Computed values

* Bi2ScO6 [P321]: r²SCAN unscreened Drude plasma frequency ħω_p 1.89 eV, minimum Drude plasma frequency over polarization directions 1.56 eV, lowest plasmon energy 1.08 eV, transparency window width above the plasmon energy 0.33 eV, fraction of incident sunlight absorbed by an opaque specimen 75 %, daylight transmittance of a 10 nm film 68 %
* orthorhombic NiSO4 [Pnma]: r²SCAN+U magnetic moment per atom 0.00 μB/atom
* cubic BaSr3F8 [Pm-3m], S at the F position: HSE (remark: further charges may be stable) acceptor ionization energy (1−/0) 4.76 eV, (1−/0) CTL below the CBM 3.86 eV
* monoclinic Be2Ge2AsP3 [C2]: GW (G₀W₀@r²SCAN) calculated Eg 1.69 eV